DFT results

Compound & Symmetry & Method & Shifted branch point energy E$_{BP}$ above the conduction band edge [eV] \\
\hline
In3GaN4 & I-42m & derived from HSE06 and from an estimate of the branch point (r²SCAN) & 0.76 \\
Cd$_3$GeO$_5$ & P2$_1$, monoclinic & derived from HSE06 and from an estimate of the branch point (r²SCAN) & 0.71 \\